Simulation summary

We ran PBEsol+DMFT at 600 K with a fixed double counting on HfTi7 (space group Im-3m) (double counting: fixed, bands: pbesol, kelvin: 600) and found that its smaller of the magnetic-ion shares of the valence and conduction band edge states in DMFT, taken as 0 when no gap exists or a wide band sets it is 0.00 % and its electronic heat capacity coefficient by DMFT is 57.6 mJ/(mol K²).
When tetragonal Ba₂Au₄Sn₃Ge (space group P-4m2) is calculated with DFT-r2SCAN, the E_hull is 14 meV per atom, the cohesive energy (E_coh) is 3.74 eV/atom, the density of states at the Fermi energy is 0.42 per eV per atom, the bare linear specific-heat coefficient γ_b is 9.8 mJ/(mol K²), the density is 9.69 g/cm³ and the formation enthalpy with spin-orbit coupling is -0.610 eV/atom.
We ran PBEsol+DMFT on trigonal Nb₄IrRhAl₆ (space group P-3m1) and found that its coefficient of the T-linear term in the electronic heat capacity is 20.47 mJ/(mol K²).
When Pd₃Pb is calculated with DFT-r2SCAN, the volume change on formation from the elements is -11.1 %, the formation enthalpy is -126.0 kJ/mol, the energy above the convex hull of competing phases is -48 kJ/mol, the modulus of elasticity in tension is 131 GPa, the bulk modulus B is 145 GPa and the shear modulus is 48 GPa.
When monoclinic IrCuGa₃ (space group C2/m) is calculated with DFT-r2SCAN, the E_hull is 58 meV per atom, the cohesive energy (E_coh) is 4.21 eV/atom, the density of states at the Fermi energy is 0.24 per eV per atom, the bare linear specific-heat coefficient γ_b is 2.85 mJ/(mol K²), the density is 10.01 g/cm³ and the formation enthalpy with spin-orbit coupling is -0.292 eV/atom.
We ran DFT-r2SCAN on orthorhombic rhodium vanadate (RhVO4) (space group Cmcm) and found that its heat capacity at constant volume (50 K) is 10.2 J/(mol K), its heat capacity at constant volume (100 K) is 36.6 J/(mol K), its heat capacity at constant volume (200 K) is 80.4 J/(mol K), its heat capacity at constant volume (298 K) is 105.6 J/(mol K), its heat capacity at constant volume (600 K) is 134.4 J/(mol K) and its heat capacity at constant volume (1000 K) is 144.0 J/(mol K).
When CoAl3O6 (space group R32) is calculated with r2SCAN, quasi-harmonic to first order, at constant pressure, with the electrons' part, if any, the r2SCAN-calculated heat capacity Cp at 300 K is 162 J/(mol K).
We ran DFT-r2SCAN on tetragonal Hf₃Pd₂Zn (space group P4mm) and found that its E_hull is 43 meV per atom, its cohesive energy (E_coh) is 5.30 eV/atom, its density of states at the Fermi energy is 0.54 per eV per atom, its bare linear specific-heat coefficient γ_b is 7.56 mJ/(mol K²), its density is 12.54 g/cm³ and its formation enthalpy with spin-orbit coupling is -0.507 eV/atom.
We ran DFT-r2SCAN on MgAg2In (space group Fm-3m) and found that its vibrational entropy S_vib at T = 50 K is 33.6 J/(mol K), its vibrational entropy S_vib at T = 100 K is 78.0 J/(mol K), its vibrational entropy S_vib at T = 200 K is 138.0 J/(mol K), its vibrational entropy S_vib at T = 298 K is 175.6 J/(mol K), its vibrational entropy S_vib at T = 600 K is 244.4 J/(mol K) and its vibrational entropy S_vib at T = 1000 K is 294.8 J/(mol K).
We ran DFT-r2SCAN on hexagonal Ti₄C₃S (space group P6₃/mmc) and found that its E_hull is 11 meV per atom, its cohesive energy (E_coh) is 6.76 eV/atom, its density of states at the Fermi energy is 0.20 per eV per atom, its bare linear specific-heat coefficient γ_b is 3.68 mJ/(mol K²) and its density is 4.77 g/cm³.
When MgCdSSe (space group Pmm2) is calculated with DFT-PBEsol, the frequency of the lowest Γ-point optical mode (negative values denote imaginary frequencies) is 62.66 cm⁻¹, the average linear CTE at 300 K is 3.768 10⁻⁶/K, the Grüneisen parameter at 300 K is 0.407, the C_p at 300 K is 92.36 J/(mol K) and the entropy at 298.15 K is 138.80 J/(mol K).
When orthorhombic CrFeAl₁₂ (space group Amm2) is calculated with DFT-r2SCAN, the E_hull is 33 meV per atom, the cohesive energy (E_coh) is 3.75 eV/atom, the density of states at the Fermi energy is 0.27 per eV per atom, the bare linear specific-heat coefficient γ_b is 9.0 mJ/(mol K²) and the density is 3.39 g/cm³.
When rhombohedral Y₈SiP₃Te₄ (space group R-3m) is calculated with r2SCAN+rVV10, the E_hull is 7 meV per atom, the cohesive energy (E_coh) is 5.47 eV/atom, the density of states at the Fermi energy is 0.34 per eV per atom, the bare linear specific-heat coefficient γ_b is 12.8 mJ/(mol K²), the density is 5.35 g/cm³ and the formation enthalpy with spin-orbit coupling is -1.699 eV/atom.
When monoclinic InAl₂P₂Bi (space group Cm) is calculated with DFT-r2SCAN, the frequency of the lowest Γ-point optical mode (negative values denote imaginary frequencies) is 58.07 cm⁻¹, the average linear CTE at 300 K is 4.275 10⁻⁶/K, the Grüneisen parameter at 300 K is 0.585, the C_p at 300 K is 133.08 J/(mol K) and the entropy at 298.15 K is 181.08 J/(mol K).
We ran DFT-r2SCAN on monoclinic Sc₆C₂O₃N (space group C2/m) and found that its E_hull is 0.0 meV per atom, its cohesive energy (E_coh) is 6.77 eV/atom, its density of states at the Fermi energy is 0.15 per eV per atom, its bare linear specific-heat coefficient γ_b is 4.1 mJ/(mol K²) and its density is 4.22 g/cm³.
When hexagonal ZrCo₅ (space group P6/mmm) is calculated with PBEsol+DMFT, the coefficient of the T-linear term in the electronic heat capacity is 62.46 mJ/(mol K²).
When tetragonal Sc₃RuPd₂ (space group P4/mmm) is calculated with DFT-r2SCAN, the E_hull is 7 meV per atom, the cohesive energy (E_coh) is 5.29 eV/atom, the density of states at the Fermi energy is 0.53 per eV per atom, the bare linear specific-heat coefficient γ_b is 7.50 mJ/(mol K²) and the density is 7.19 g/cm³.
When CaIn6Ga2 (space group C2/m) is calculated with DFT-r2SCAN, the cohesive energy (E_coh) is 2.59 eV/atom, the density of states at the Fermi energy is 0.37 per eV per atom, the bare linear specific-heat coefficient γ_b is 7.83 mJ/(mol K²) and the density is 6.46 g/cm³.
We ran DFT-r2SCAN on tetragonal Ta₄FeRh (space group P4/mcc) and found that its E_hull is 108 meV per atom, its cohesive energy (E_coh) is 7.15 eV/atom, its density of states at the Fermi energy is 0.67 per eV per atom, its bare linear specific-heat coefficient γ_b is 9.48 mJ/(mol K²), its density is 14.98 g/cm³ and its formation enthalpy with spin-orbit coupling is -0.176 eV/atom.
We ran DFT-r2SCAN on Sc3S (space group Cmcm) and found that its vibrational entropy S_vib at T = 50 K is 5.6 J/(mol K), its vibrational entropy S_vib at T = 100 K is 28.8 J/(mol K), its vibrational entropy S_vib at T = 200 K is 77.6 J/(mol K), its vibrational entropy S_vib at T = 298 K is 112.8 J/(mol K), its vibrational entropy S_vib at T = 600 K is 179.6 J/(mol K) and its vibrational entropy S_vib at T = 1000 K is 229.6 J/(mol K).
When tetragonal Ru₂CoPt₄Cu (space group P4/mmm) (-1.5% equibiaxial strain in (001)) is calculated with PBEsol+DMFT, the coefficient of the T-linear term in the electronic heat capacity is 76.016 mJ/(mol K²).
We ran PBEsol+DMFT on a thin film exposing the (010) face of TaIr₂ (thickness of about 12 Å, with substitution of the outermost Ir by Rh) and found that its coefficient of the T-linear term in the electronic heat capacity is 4.023 mJ/(mol K²).
When tetragonal ScPSe (space group P4/nmm) is calculated with DFT-r2SCAN, the E_hull is 83 meV per atom, the cohesive energy (E_coh) is 4.70 eV/atom, the density of states at the Fermi energy is 0.29 per eV per atom, the bare linear specific-heat coefficient γ_b is 2.07 mJ/(mol K²) and the density is 4.70 g/cm³.
We ran DFT-r2SCAN on monoclinic AuGeAs (space group C2) and found that its heat capacity at constant volume (50 K) is 24.3 J/(mol K), its heat capacity at constant volume (100 K) is 48.0 J/(mol K), its heat capacity at constant volume (200 K) is 65.7 J/(mol K), its heat capacity at constant volume (298 K) is 70.5 J/(mol K), its heat capacity at constant volume (600 K) is 73.8 J/(mol K) and its heat capacity at constant volume (1000 K) is 74.4 J/(mol K).
When trigonal CuSBr (space group P-3m1) is calculated with r2SCAN+rVV10, the E_hull is 12 meV per atom, the cohesive energy (E_coh) is 3.20 eV/atom, the density of states at the Fermi energy is 0.30 per eV per atom, the bare linear specific-heat coefficient γ_b is 2.13 mJ/(mol K²) and the density is 4.86 g/cm³.
We ran r2SCAN+rVV10 on monoclinic Mn₃AlTe₆ (space group Pm) and found that its E_hull is 34 meV per atom, its cohesive energy (E_coh) is 3.37 eV/atom, its density of states at the Fermi energy is 0.31 per eV per atom, its bare linear specific-heat coefficient γ_b is 7.3 mJ/(mol K²), its density is 5.63 g/cm³ and its formation enthalpy with spin-orbit coupling is -0.452 eV/atom.
We ran r2SCAN+rVV10 on monoclinic Y₃RuBi (space group P2₁/m) and found that its E_hull is 88 meV per atom, its cohesive energy (E_coh) is 5.02 eV/atom, its density of states at the Fermi energy is 0.56 per eV per atom, its bare linear specific-heat coefficient γ_b is 6.65 mJ/(mol K²), its density is 7.07 g/cm³ and its formation enthalpy with spin-orbit coupling is -0.557 eV/atom.
We ran DFT-r2SCAN on monoclinic BaCaFeN₂ (space group C2/m) and found that its vibrational entropy S_vib at T = 50 K is 12.5 J/(mol K), its vibrational entropy S_vib at T = 100 K is 40.0 J/(mol K), its vibrational entropy S_vib at T = 200 K is 91.0 J/(mol K), its vibrational entropy S_vib at T = 298 K is 130.5 J/(mol K), its vibrational entropy S_vib at T = 600 K is 209.5 J/(mol K) and its vibrational entropy S_vib at T = 1000 K is 271.5 J/(mol K).
When orthorhombic Nb₅Pt (space group Cmmm) is calculated with PBEsol+DMFT, the coefficient of the T-linear term in the electronic heat capacity is 10.884 mJ/(mol K²).
When MgTi2Rh5B2 (space group P4/mbm) is calculated with DFT-r2SCAN, the E_hull is 47 meV per atom, the cohesive energy (E_coh) is 5.80 eV/atom, the density of states at the Fermi energy is 0.26 per eV per atom, the bare linear specific-heat coefficient γ_b is 6.0 mJ/(mol K²) and the density is 8.55 g/cm³.
We ran DFT-r2SCAN on beta1-K₂ThF₆ and found that its heat capacity at constant volume (50 K) is 47.7 J/(mol K), its heat capacity at constant volume (100 K) is 114.3 J/(mol K), its heat capacity at constant volume (200 K) is 180.0 J/(mol K), its heat capacity at constant volume (298 K) is 201.6 J/(mol K), its heat capacity at constant volume (600 K) is 218.7 J/(mol K) and its heat capacity at constant volume (1000 K) is 222.3 J/(mol K).
When rhombohedral Zr₂Rh₃In₂ (space group R-3m) is calculated with DFT-r2SCAN, the E_hull is 36 meV per atom, the cohesive energy (E_coh) is 5.41 eV/atom, the density of states at the Fermi energy is 0.29 per eV per atom, the bare linear specific-heat coefficient γ_b is 4.76 mJ/(mol K²) and the density is 9.09 g/cm³.